Simulation summary

formula & symmetry & method & result \\
\hline
La4CuPdSn8 & No. 8 & PBEsol & unit-cell volume 729.1 Å³; number of formula units Z 2 \\
LaBN2 & No. 2 & MACE-MPA-0 (machine-learned potential) & unit-cell volume (Z = 6) 311.6 Å³; volume per atom 12.98 Å³ \\
CuAl4GaO8 & No. 160 & LDA & unit-cell volume (hexagonal axes) 386.8 Å³; number of atoms in the cell 42 \\
ZnInGaSnN4 & No. 6 & PBEsol & unit-cell volume (8 atoms) 107.3 Å³; volume per atom 13.41 Å³ \\
BaPt2Al2 & No. 139 & r²SCAN+SOC & unit-cell volume 214.6 Å³; number of atoms in the cell 10 \\
PbCd4TeSe4 & No. 8 & PBEsol & unit-cell volume (Z = 2) 621.5 Å³ \\
L21 Pd2MnAl & - & r²SCAN & unit-cell volume (16 atoms) 232.6 Å³ \\
VSi7As8S8 & No. 1 & r²SCAN+rVV10 & unit-cell volume (Z = 1) 554.9 Å³ \\